Simulation summary

C14H19NO (space group P21) was studied in HSE06, where its calculated minimum direct band gap equals 4.98 eV and its calculated electronic band gap E_g with SOC included equals 4.92 eV. RbScVCl6 (space group P-31c) was studied in HSE06, where its calculated minimum direct band gap equals 3.41 eV. Within HSE06, Ca2SiO4 (space group Pbcm) is found to have a calculated minimum direct band gap of 6.13 eV. Cs3LaHo2Se6 (space group C2/m) was studied in HSE06 (remark: 4f levels left out), where its calculated minimum direct band gap equals 3.06 eV. BaZn2P2 (space group I4/mmm) was studied in r²SCAN, where its calculated minimum direct band gap equals 0.62 eV. Cs3ScV2O8 (space group P-3m1) was studied in HSE06, where its calculated minimum direct band gap equals 4.80 eV and its calculated electronic band gap E_g with SOC included equals 4.69 eV. Within HSE06, KFeNbTe3 (space group P21/m) is found to have a calculated minimum direct band gap of 0.26 eV. BeSiAsP (space group Cc) was studied in HSE06, where its calculated minimum direct band gap equals 1.69 eV, its calculated electronic band gap E_g with SOC included equals 1.64 eV, its volumetric mass density equals 3.36 g/cm3 and its decomposition energy (negative if stable) equals 4 meV/atom.